DFT results

PtNiTe2 (R3m)
functional: PBE+D3(BJ)
volume of the conventional unit cell (hexagonal axes, 12 atoms): 247.0 Å³

Tl2TiF6 (R-3m, rhombohedral)
functional: HSE06
volume of the conventional unit cell (hexagonal axes, Z = 9): 1490 Å³
volume per atom: 18.40 Å³

Hf3ZrSb2As2 (P3m1)
functional: PET-MAD-S 1.6 (machine-learned potential)
volume of the conventional unit cell: 174.6 Å³
number of formula units Z: 1

Ti3Zn (Pmm2, orthorhombic)
functional: PBE
volume of the conventional unit cell (4 atoms): 66.03 Å³
volume per atom: 16.51 Å³

HfTiO4 (C2/c)
functional: r2SCAN
volume of the conventional unit cell (24 atoms): 251.8 Å³

C16H32N8O4PtS4 (P-1)
functional: r²SCAN+rVV10
volume of the conventional unit cell: 611.6 Å³
number of atoms in the cell: 65

rutile manganese(II) fluoride (P42/mnm, tetragonal)
functional: PBEsol
volume of the conventional unit cell (Z = 2): 78.30 Å³

Sr16AgZr7O32 (P-1, triclinic)
functional: r²SCAN0
volume of the conventional unit cell: 845.6 Å³
number of formula units Z: 1
volume per atom: 15.10 Å³

C40H28O2P2 (P-1)
functional: r²SCAN+rVV10
volume of the conventional unit cell (Z = 1): 721.4 Å³

HgZnGe2Bi4 (I-4, tetragonal)
functional: PBEsol
volume of the conventional unit cell: 524.6 Å³
number of formula units Z: 2
volume per atom: 32.79 Å³

CdHgTe2 (R3m)
functional: PBE+D3+SOC
volume of the conventional unit cell (hexagonal axes, 12 atoms): 410.1 Å³

Ca2LiZn3Al4 (P-4m2, tetragonal)
functional: mBEEF
volume of the conventional unit cell (Z = 1): 197.9 Å³

Hf2ScMn3Ge3 (Amm2, orthorhombic)
functional: PBEsol
volume of the conventional unit cell: 279.2 Å³
number of atoms in the cell: 18

NaLaZr2O6 (Imm2, orthorhombic)
functional: PBEsol
volume of the conventional unit cell: 266.9 Å³
number of atoms in the cell: 20

K5CuO4 (C2/m, monoclinic)
functional: r²SCAN-L
volume of the conventional unit cell (Z = 2): 383.7 Å³
volume per atom: 19.19 Å³

Sr2CdGe2O7 (C2/c, monoclinic)
functional: r2SCAN
volume of the conventional unit cell (Z = 4): 679.2 Å³

titanium monoboride (Pnma, orthorhombic)
functional: PET-OMAD-S (machine-learned potential)
volume of the conventional unit cell (Z = 4): 83.23 Å³

SrCu2SiAs (I4mm, tetragonal)
functional: HSE12s
volume of the conventional unit cell: 182.2 Å³
number of atoms in the cell: 10

nickel(II) oxide (R-3m, rhombohedral)
functional: LDA
volume of the conventional unit cell (hexagonal axes, 6 atoms): 50.36 Å³

FeGa2Al6 (P-62m)
functional: r2SCAN
volume of the conventional unit cell (9 atoms): 138.3 Å³

CaAlAsO4 (Ccc2, orthorhombic)
functional: r2SCAN
volume of the conventional unit cell (56 atoms): 786.8 Å³
volume per atom: 14.05 Å³

C6H2B2Cl2Se4 (P-1, triclinic)
functional: r²SCAN+D3(BJ)-ATM
volume of the conventional unit cell (16 atoms): 309.9 Å³
volume per atom: 19.37 Å³

Cs2UOBr5 (I4mm)
functional: r²SCAN+U
volume of the conventional unit cell (Z = 2): 676.6 Å³

NbZrO4 (P4/mmm, tetragonal)
functional: MACE-MPA-0 (machine-learned potential)
volume of the conventional unit cell (Z = 1): 65.94 Å³
volume per atom: 10.99 Å³